{"formula": "Ti4VO8", "sg": "#1", "xc": "r2SCAN+U", "net magnetic moment μ [μB/atom]": 0.0}
{"formula": "BaFe2Se4", "sg": "I4/m", "xc": "r2SCAN", "net magnetic moment μ [μB/atom]": 0.0}